Computed values

Within r2SCAN, Y<sub>3</sub>RhSn<sub>3</sub> in C2/m, No. 12 is found to have an elastic constant (C46) of 0.8 GPa. Within PBEsol, Ga2Al3N5 in R3m (-3.6% biaxial strain in the (0001) plane) is found to have a lowest optical phonon at the zone centre (negative if imaginary) of 91.48 cm⁻¹, a mean lattice thermal conductivity at 300 K of 148.1 W/(m K), a lattice thermal conductivity across the c axis at 300 K of 180.9 W/(m K) and a mean lattice thermal conductivity at 300 K with a single isotope of each element of 159.6 W/(m K). La3ZnAlS7 in P63 was studied in r2SCAN, where its electron density of states mass equals 2.3 m_e, its effective density of conduction states at 300 K equals 9e+19 per cm³, its distance to the next conduction band equals 0.14 eV, its hole mass equals 1.4 m_e, its hole density of states mass equals 2.0 m_e and its effective density of valence states at 300 K equals 6.8e+19 per cm³. V<sub>Al</sub>[0] (next to 2 Rh and 6 Ru) in Ru<sub>2</sub>RhAl<sub>3</sub> in P-3m1, No. 164 (supercell size: 36 atoms, reference: pure elements) was studied in r²SCAN+D3(BJ)-ATM, where its formation energy equals 4.8 eV. a-Ge<sub>33</sub>Te<sub>45</sub>Se<sub>22</sub> (at.%) was studied in r²SCAN+rVV10 (remark: a learned potential made the glass; its conductivities tend to be high), where its Cahill-Pohl minimum thermal conductivity at 300 K equals 0.27 W/(m K), its Cahill-Pohl minimum thermal conductivity at high temperature equals 0.27 W/(m K), its longitudinal speed of sound equals 2.34 km/s and its transverse speed of sound equals 1.29 km/s. Hg<sub>4</sub>N<sub>2</sub>ICl in P6<sub>3</sub>/mmc, No. 194 was studied in PBEsol, where its volume equals 27 Å³ per atom. Within HSE06, Na<sub>2</sub>S<sub>5</sub> in Pnma, No. 62 is found to have a calculated band gap of 2.8 eV. Ba<sub>11</sub>In<sub>6</sub>O<sub>3</sub> in I4/mcm, No. 140 (temperature: 300 K) was studied in r2SCAN, where its frequency below which heat is carried in 100 nm grains (50%) equals 28 cm-1 and its frequency below which heat is carried in 100 nm grains (90%) equals 179 cm-1. PbInO<sub>2</sub> in R-3m, No. 166 was studied in r2SCAN, where its calculated band gap equals 0.0 eV. Within dielectric-dependent PBE0, the a-Er<sub>0.5</sub>Sc<sub>0.5</sub>O<sub>0.91</sub>N<sub>0.39</sub>/GaAs interface (remark: a learned potential made the glass; this method failed its lab check; 4f levels left out) is found to have a calculated insulator gap of 3.735 eV. grossular garnet Ca<sub>3</sub>Al<sub>2</sub>Si<sub>3</sub>O<sub>12</sub>(100) surface was studied in r2SCAN (remark: may be polar), where its surface energy equals 1.8 J/m². NbAl<sub>6</sub> in C2/m, No. 12 (+0.8% uniaxial strain parallel to [001]) was studied in r2SCAN, where its longest distance from Nb to its first shell of neighbours equals 2.868 Å and its mean transverse strain equals -0.181 %.